First-principles data

Formula  Space group  Functional  Result
trigonal Mg2SSe  P3m1, no. 156  TPSS  cell volume 99.22 Å³; number of formula units Z 1
hexagonal CaGaRh3Zn  P-6m2, no. 187  r2SCAN meta-GGA  volume of the conventional unit cell (6 atoms) 101.6 Å³
rhombohedral C5Hf4Ti  R-3m, no. 166  r2SCAN meta-GGA  cell volume V (hexagonal axes) 361.2 Å³; number of formula units Z 3
cubic AuCuMgSn  F-43m, no. 216  BEEF-vdW  unit cell volume 303.8 Å³; number of formula units Z 4
Ba2NpS6  I-4m2  r2SCAN meta-GGA  cell volume 479.5 Å³; number of atoms in the cell 18; volume per atom 26.64 Å³
CHCl3  Pnma  r2SCAN+D4  unit cell volume (Z = 4) 402.6 Å³
orthorhombic Pb4SeTe3  Cmmm, no. 65  r2SCAN meta-GGA  cell volume V 536.1 Å³; number of formula units Z 2; volume per atom 33.51 Å³
GdSnI8O23Cl  P1  rev-vdW-DF2  unit cell volume (34 atoms) 564.4 Å³
orthorhombic Ba3Nb16O23  Cmmm, no. 65  r2SCAN meta-GGA  volume of the conventional unit cell 1091 Å³; number of formula units Z 2
tetragonal Gd3N3Ni2Si2  I4/mmm, no. 139  r2SCAN meta-GGA  cell volume V (20 atoms) 284.0 Å³; volume per atom 14.20 Å³
orthorhombic sodium borofluoride  -  MS2  cell volume (Z = 4) 285.1 Å³
tetragonal Ge4SSe2Te  P4/mmm, no. 123  PET-OMat-S (machine-learned potential)  volume of the conventional unit cell 186.6 Å³; number of formula units Z 1
TiMo2TaO8  Pmm2  r2SCAN+rVV10  volume of the unit cell 137.8 Å³; number of formula units Z 1
TiSi3C4  P-4m2  GFN1-xTB (tight binding)  volume of the unit cell (Z = 1) 90.53 Å³
cubic yttrium(III) phosphide  Fm-3m, no. 225  DFT (PBE)  unit cell volume (8 atoms) 182.6 Å³
orthorhombic N2O3Si3  Cmc21, no. 36  r2SCAN meta-GGA  unit cell volume (Z = 4) 384.3 Å³